1. MgRuO4 (P2/c), (001) surface, ending in half a plane of O over half a plane of O, O, MgRu, O, O, O and O, from the bulk band edges: HSE06 surface ionisation energy 8.16 eV